DFT results

We ran r²SCAN on Ag1 Au1 Ge2 La2 (P-6m2, hexagonal) and found that its spectral reflectance R(λ) at 450 nm is 43 %, its spectral reflectance R(λ) at 550 nm is 43 %, its spectral reflectance R(λ) at 633 nm is 47 % and its spectral reflectance R(λ) at 650 nm is 49 %.
We ran r²SCAN on Cu1 Ga5 Mo2 (Cmmm, orthorhombic) and found that its spectral reflectance R(λ) at 450 nm is 50 %, its spectral reflectance R(λ) at 550 nm is 51 %, its spectral reflectance R(λ) at 633 nm is 50 % and its spectral reflectance R(λ) at 650 nm is 49 %.
When Ca2 Ge3 Pd1 (P6/mmm, hexagonal) is calculated with r²SCAN, the spectral reflectance R(λ) at 450 nm is 47 %, the spectral reflectance R(λ) at 550 nm is 44 %, the spectral reflectance R(λ) at 633 nm is 37 % and the spectral reflectance R(λ) at 650 nm is 36 %.
When Al2 Ge1 Si3 W3 (C2, monoclinic) is calculated with r²SCAN, the spectral reflectance R(λ) at 450 nm is 46 %, the spectral reflectance R(λ) at 550 nm is 49 %, the spectral reflectance R(λ) at 633 nm is 47 % and the spectral reflectance R(λ) at 650 nm is 47 %.